| formula | space group | system | theory | remark | result |
|---|---|---|---|---|---|
| aluminum ruthenium oxide AlRuO$_3$ | P2/c | - | r²SCAN | - | density 6.17 g/cm³; energy above competing phases 95 meV/atom; cohesive energy 5.78 eV/atom; states at Fermi level 0.12 per eV per atom |
| titanium tin hydride Ti$_5$Sn$_2$H$_8$ | I4/mmm | - | r²SCAN | - | density 5.26 g/cm³; cohesive energy 3.65 eV/atom; states at Fermi level 0.628 per eV per atom |
| YGa3Ge | P21/m | no spin | r²SCAN | - | density 6.08 g/cm³; cohesive energy 3.69 eV/atom; states at Fermi level 0.153 per eV per atom |
| titanium tantalum carbide Ti$_3$Ta$_2$C$_4$ | C2/m | - | r²SCAN | - | density 8.84 g/cm³; energy above competing phases 35 meV/atom; cohesive energy 7.58 eV/atom; states at Fermi level 0.28 per eV per atom |
| strontium zinc oxide Sr$_4$ZnO$_5$ | P$\bar{1}$ | - | r²SCAN | - | density 5.13 g/cm³; energy above competing phases 129 meV/atom; cohesive energy 4.87 eV/atom |
| non-crystalline HfScTaO$_x$ (Hf:Sc:Ta = 78:14:8) | - | - | r²SCAN+rVV10 | a learned potential made the glass | density 8.801 g/cm³; Young's modulus 153.673 GPa; mean coordination of the cations 6.374; mean bond length 2.101 Å; formation energy -3.687 eV/atom |
| IrFe2Co2Ni | P21 | 2 + 2 superlattice | GGA-PBEsol | - | density 11.82 g/cm³; mean distance to the nearest neighbour 2.484 Å; lattice constant a 4.362 Å; lattice constant b 7.530 Å; lattice constant c 8.353 Å; β of the conventional cell 100.3 ° |
| LiSb$_2$Te$_4$ | R$\bar{3}$m | - | r²SCAN+rVV10 | - | density 6.05 g/cm³; energy above competing phases 27 meV/atom; cohesive energy 2.78 eV/atom; states at Fermi level 0.37 per eV per atom |
| Y-Zn-Ga-Bi compound YZn$_3$GaBi$_4$ | Pm | - | r²SCAN+rVV10 | - | density 8.58 g/cm³; energy above competing phases 76 meV/atom; cohesive energy 2.72 eV/atom; states at Fermi level 0.26 per eV per atom |
| non-crystalline Si-Sr-O-N (cation ratio Si:Sr = 60:40, N/(N+O) = 0.08) | - | - | a learned potential | - | density 3.337 g/cm³; number density 66.888 atoms/nm³; mean coordination of the cations 5.161 |
| amorphous Hf78Mg22 oxide | - | - | r²SCAN+rVV10 | a learned potential made the glass | density 8.59 g/cm³ |
| Cr-Mn compound Cr$_4$Mn$_5$ | I4/mmm | - | r²SCAN | elastically unstable | density 6.25 g/cm³ |
| Rb$_4$Ti$_2$NH$_2$OF$_{15}$ | P1 | - | r²SCAN | - | density 3.34 g/cm³; energy above competing phases 10 meV/atom; cohesive energy 4.37 eV/atom |
| Hg$_3$Zn$_2$STe$_4$ | Cm | - | r²SCAN | - | density 6.945 g/cm³; mean distance to the nearest neighbour 2.607 Å; lattice constant a 14.64 Å; lattice constant b 4.423 Å; lattice constant c 10.81 Å; β of the conventional cell 119.4 ° |
| strontium hafnium nitride SrHf$_2$N$_3$ | P$\bar{3}$m1 | - | r²SCAN | - | density 10.15 g/cm³; energy above competing phases -6 meV/atom; cohesive energy 6.54 eV/atom; states at Fermi level 0.20 per eV per atom |
| non-crystalline Hf-Al-O-N (cation ratio Hf:Al = 80:20, N/(N+O) = 0.5) | - | - | r²SCAN+rVV10 | a learned potential made the glass | density 9.02 g/cm³ |
| a-Fe–Zr–Co–Si (55 at.% Fe, 19 at.% Zr, 6 at.% Co and 20 at.% Si) | - | - | r²SCAN | a learned potential made the glass | density 6.847 g/cm³; mean coordination 12.21; mean bond length 2.688 Å; formation energy -0.184 eV/atom |
| Zr-Ir-Ru compound Zr$_2$IrRu$_3$ | R$\bar{3}$m | - | r²SCAN | - | density 11.37 g/cm³; mean distance to the nearest neighbour 2.729 Å; lattice constant a 5.140 Å; lattice constant c 12.99 Å; mean distance from the Ru site to its 6 nearest neighbours 2.588 Å |
| In-Sn-Bi compound In$_4$SnBi$_4$ | I4/m | - | r²SCAN+rVV10 | - | density 9.09 g/cm³; energy above competing phases 131 meV/atom; cohesive energy 2.60 eV/atom; states at Fermi level 0.56 per eV per atom |
| Hg$_5$TeSe$_4$ | P3m1 | - | r²SCAN+rVV10 | - | density 7.97 g/cm³; energy above competing phases 34 meV/atom; cohesive energy 1.90 eV/atom; states at Fermi level 0.03 per eV per atom |
| non-crystalline Si$_{0.62}$B$_{0.31}$Al$_{0.07}$O$_x$ | - | - | r²SCAN+rVV10 | a learned potential made the glass | density 2.17 g/cm³ |
| KFe$_6$GeTe$_2$Se$_6$ | Imm2 | - | r²SCAN | - | density 4.96 g/cm³; energy above competing phases 81 meV/atom; cohesive energy 3.67 eV/atom; states at Fermi level 0.27 per eV per atom |
| zirconium aluminum nitride Zr$_2$AlN | P6$_3$/mmc | - | r²SCAN | - | density 5.65 g/cm³; energy above competing phases 57 meV/atom; cohesive energy 6.14 eV/atom; states at Fermi level 0.37 per eV per atom |
| vanadium molybdenum nitride V$_5$MoN$_6$ | P$\bar{6}$2m | - | r²SCAN | - | density 6.874 g/cm³; mean distance to the nearest neighbour 2.065 Å; lattice constant a 4.773 Å; lattice constant c 5.321 Å; mean distance from the V site to its 6 nearest neighbours 2.069 Å |